crystal, space group, case, method, remark, result
ZnIn2As2Br2, Pmn21, (010) surface, r²SCAN, -, γ_surf 0.03 J m⁻²
amorphous Fe58Co28Zr14, -, -, r²SCAN, a learned potential made the glass; some cells are partly ordered, harmonic cV at 500 K 0.394 kJ/(kg K); harmonic cV at 600 K 0.397 kJ/(kg K)